Formula  Space group  Theory  Result
Rb2GeClIBr2  Immm  PBEsol+D3(BJ)  volume of the unit cell (14 atoms) 489.1 Å³; volume per atom 34.93 Å³
LiBeBN2  I-4m2  DFT (r2SCAN)  cell volume V 85.90 Å³; number of atoms in the cell 10
K3MgCo2F9  P4/mmm  PBE+U  volume of the conventional unit cell 206.1 Å³; number of formula units Z 1
C3Si  P3m1  GFN1-xTB (tight binding)  unit cell volume (Z = 3) 99.06 Å³
Cu2CdTiS4  Pc  DFT (r2SCAN)  unit cell volume 322.1 Å³; number of atoms in the cell 16; volume per atom 20.13 Å³
MnNi5  Cmmm  DFT (PBEsol)  unit-cell volume (Z = 2) 127.8 Å³; volume per atom 10.65 Å³
LuB3O6  Cc  DFT (PBE)  cell volume V (40 atoms) 364.8 Å³
YRu2GeSi  Fmm2  rev-vdW-DF2  unit-cell volume (20 atoms) 342.5 Å³